DFT results

Fm-3m MgO(100) on F-43m SiC(110); r²SCAN+rVV10 with HSE06 band edges; valence offset (film less substrate): -2.02 eV; conduction offset (film less substrate): 2.45 eV; vs lab value: the interface of MgO with SiC (4H): valence band offset = 3.65 eV (in size, 8 degree miscut substrate, photoemission), conduction band offset = 0.92 eV (in size, 8 degree miscut substrate, photoemission)
trigonal Cd5TeSe4 [P3m1]; r²SCAN+rVV10 and r²SCAN; strongest infrared line: 165 cm-1; strongest infrared line's intensity: 599 km/mol; total infrared intensity: 1486 km/mol; highest polar longitudinal frequency: 202 cm-1